Computed values

Compound	Symmetry	Method	Result
rhombohedral BaTe (barium telluride)	R3m, no. 160	HSE06	volume of the conventional unit cell (hexagonal axes, 12 atoms) 525.0 Å³
orthorhombic ZnGaAg2Sr	Imm2, no. 44	BEEF-vdW	cell volume V (Z = 2) 234.8 Å³
monoclinic Cd2BiK3O6	C2/m, no. 12	r2SCAN	unit-cell volume (24 atoms) 366.0 Å³
tetragonal Ru3TaTi2	P4/mmm, no. 123	PBEsol	unit cell volume (Z = 1) 87.42 Å³
cubic LiAt (lithium astatide)	F-43m, no. 216	HSE06	unit-cell volume 289.6 Å³; number of formula units Z 4
Ba6Zn2AgIn3	Immm	HSE06	unit cell volume 895.8 Å³; number of formula units Z 2
In3GaAs2Sb2	Amm2	MS2	unit cell volume 477.9 Å³; number of formula units Z 2
monoclinic SiC (silicon carbide)	C2/m, no. 12	PET-OMat-S (machine-learned potential)	unit cell volume (16 atoms) 175.0 Å³; volume per atom 10.94 Å³
zinc-blende aluminum phosphide	F-43m, no. 216	HSE06+D3	unit cell volume 159.2 Å³; number of formula units Z 4
trigonal Ga2Al2Ca	P-3m1, no. 164	optB88-vdW	conventional cell volume (5 atoms) 112.7 Å³; volume per atom 22.53 Å³
rock-salt cadmium oxide	-	PBE+D3(BJ)	unit-cell volume (Z = 4) 105.2 Å³
tetragonal AgCuHf2	P4mm, no. 99	r2SCAN	unit-cell volume (4 atoms) 72.04 Å³
orthorhombic V2TiC	Cmcm, no. 63	SevenNet-0 (machine-learned potential)	unit cell volume 184.8 Å³; number of atoms in the cell 16; volume per atom 11.55 Å³
hexagonal LaSeH	P-6m2, no. 187	PBEsol	cell volume (Z = 1) 57.33 Å³; volume per atom 19.11 Å³
tetragonal Cd2HgMgS4	I-42m, no. 121	HSE06+D3	volume of the conventional unit cell 381.8 Å³; number of atoms in the cell 16
monoclinic GdCN2Cl	P21/m, no. 11	r2SCAN	volume of the unit cell (Z = 2) 146.0 Å³
cubic TiOs2Ge	Fm-3m, no. 225	HSE06	unit-cell volume (16 atoms) 223.0 Å³; volume per atom 13.94 Å³
orthorhombic CuRuO3	Pmmm, no. 47	r2SCAN+rVV10	unit-cell volume 55.10 Å³; number of formula units Z 1
chalcopyrite zinc tin phosphide	I-42d, no. 122	PBEsol	volume of the conventional unit cell (16 atoms) 356.8 Å³
rhombohedral AlInO3	R3c, no. 161	SevenNet-l3i5 (machine-learned potential)	volume of the conventional unit cell (hexagonal axes) 316.8 Å³; number of formula units Z 6
trigonal Al3PAsSb	P3m1, no. 156	PET-OMAD-S (machine-learned potential)	unit cell volume 287.2 Å³; number of formula units Z 2
tetragonal IrPuLi	P4/nmm, no. 129	r2SCAN	unit cell volume 114.6 Å³; number of atoms in the cell 6
rhombohedral PdSrCl6	R-3m, no. 166	r2SCAN+rVV10	conventional cell volume (hexagonal axes, Z = 3) 592.1 Å³
hexagonal Sb2Te	P-3m1	r2SCAN+rVV10	cell volume 287.5 Å³; number of atoms in the cell 9